First-principles data

| Compound | Symmetry | Theory | Result |
|---|---|---|---|
| monoclinic Sc₃HfZr₂N₆ | C2/m, no. 12 | r²SCAN | unit cell volume (24 atoms) 279.1 Å³ |
| Ba2WInO6 | Fm-3m | GGA-PBEsol | unit cell volume 558.4 Å³; number of atoms in the cell 40 |